Computed values

formula; space group; case; method; result
SrMg2Bi2; No. 164; (10-10) facet, top layer half a plane of Sr, then MgBi; r²SCAN+rVV10; "energy separation of unfilled surface states below the conduction-band bottom 0.19 eV; mean tensile surface stress (τ11 + τ22)/2 -0.3 N/m"
Ca2PaPuN4; P2/m; -; DFT-r2SCAN; DOS(EF) (with SOC) 0.15 per eV per atom
RuIr; P-3m1; -1% biaxial strain in the (0001) plane; DFT-r2SCAN; "a-axis length 2.696 Å; unit-cell edge length c 8.738 Å; ρ 17.70 g/cm3; average nearest-neighbor distance 2.642 Å; shortest Ir nearest-neighbour distance 2.678 Å; longest Ir bond length in the first coordination shell 2.769 Å"
Al4N5H3; No. 143; vacancy on the nitrogen sublattice; the study of a defect in HSE06 (on r²SCAN+rVV10's structures); "donor level below the CBM (HSE06) 1.42 eV; HSE06 defect acceptor level above the VBM 4.10 eV; distance of the deepest anion-vacancy transition level from the closest band edge in HSE06 1.42 eV"
Cs3Mn2InBr9; No. 164; -; DFT-r2SCAN; magnon band width 29 meV
Bi4O7; No. 2; -; r²SCAN with independent particles and HSE06's gap; "spread of the absorption onset energy E_onset between polarisations 0.23 eV; high-frequency dielectric constant ε∞ in the independent-particle approximation 5.53; maximum theoretical power conversion efficiency (PCE) of a solar absorber layer 500 nm thick 9.2 %; abs. coeff. (589 nm) 0.00 per μm"
Zn2GeO4; R-3; electrons; r²SCAN with spin–orbit coupling; "maximum power factor divided by relaxation time at 300 K 2.3 ×10¹⁰ W/(m K² s); maximum power factor divided by relaxation time at 600 K 6.2 ×10¹⁰ W/(m K² s); maximum power factor divided by relaxation time at 900 K 11 ×10¹⁰ W/(m K² s)"
BaSrMgAsP; No. 36; -; r²SCAN+rVV10; "Vzz at the Ba nucleus 9.56 ×10²¹ V/m²; EFG asymmetry parameter η at the Ba site 0.60; size of the Ba NMR quadrupolar coupling CQ 54.6 MHz; Ba NQR frequency ν_NQR (highest line) 28.9 MHz; Vzz at the Sr nucleus 4.97 ×10²¹ V/m²; EFG asymmetry parameter η at the Sr site 0.20"
La2Ni2O5; No. 15; (001) facet, top layer half a plane of O, then half a plane of O and La2O, from the bulk band edges; r²SCAN+U; surface ionization potential (IP) 4.23 eV
ScHfIr2; I4/mmm; -; DFT-r2SCAN; ΔHf -1.07 eV atom⁻¹
BaMgS2; Pnma; -; DFT-HSE06; computed direct band gap 2.90 eV
KLiCd3O4; No. 8; -; DFT-r2SCAN; "Bader volume averaged over K sites 18.4 Å3; Bader volume averaged over Li sites 3.0 Å3; Bader volume averaged over Cd sites 17.7 Å3; Bader volume averaged over O sites 15.2 Å3"